DFT results

crystal & symmetry & theory & remark & result \\
\hline
CdHgZnTe3 & No. 44 & DFT (PBEsol) & - & conventional cell volume 383.3 Å³; number of atoms in the cell 12 \\
HfHg & No. 129 & optB86b-vdW & - & conventional cell volume 84.96 Å³; number of atoms in the cell 4 \\
Ba3Sr3S2Se4 & No. 5 & DFT-LDA & - & conventional cell volume 730.2 Å³; number of formula units Z 2 \\
Mg3Cu4O7 & No. 160 & DFT (PBE) & - & conventional cell volume (hexagonal axes, 42 atoms) 499.2 Å³ \\
Mg3ZnO4 & R3m & AM05 & - & conventional cell volume (hexagonal axes) 465.0 Å³; number of formula units Z 6 \\
AgAs & No. 194 & DFT (PBEsol) & - & conventional cell volume (Z = 2) 77.55 Å³ \\
NbW2MoSe8 & No. 187 & GFN1-xTB (tight binding) & doubtful: it relaxed to a cell whose proportions differ from the given one's by over 8% & conventional cell volume (Z = 1) 225.3 Å³; volume per atom 18.78 Å³ \\
Ti4CrN5 & No. 71 & vdW-DF2 & - & conventional cell volume (20 atoms) 201.8 Å³ \\
Nb3Ru & No. 223 & DFT (r2SCAN) & - & conventional cell volume (Z = 2) 135.9 Å³; volume per atom 16.99 Å³ \\
SrCaCu2O4 & No. 38 & DFT (r2SCAN) & - & conventional cell volume 214.2 Å³; number of formula units Z 2; volume per atom 13.39 Å³ \\
CrPt6Tl & P4/mmm & SevenNet-l3i5 (machine-learned potential) & - & conventional cell volume 129.0 Å³; number of atoms in the cell 8; volume per atom 16.13 Å³ \\
CsRbAuP & No. 40 & r2SCAN+D4 & - & conventional cell volume (Z = 4) 525.7 Å³ \\
Co2CuAl2 & No. 139 & DFT (PBEsol) & - & conventional cell volume (Z = 2) 118.5 Å³ \\
cobalt metagermanate & No. 155 & DFT (r2SCAN) & - & conventional cell volume (hexagonal axes) 292.2 Å³; number of formula units Z 6 \\
V3N2 & No. 167 & PET-OMAD-S (machine-learned potential) & - & conventional cell volume (hexagonal axes, 30 atoms) 284.9 Å³; volume per atom 9.497 Å³ \\
tungsten & No. 194 & DFT (PBEsol) & - & conventional cell volume 32.09 Å³; number of atoms in the cell 2 \\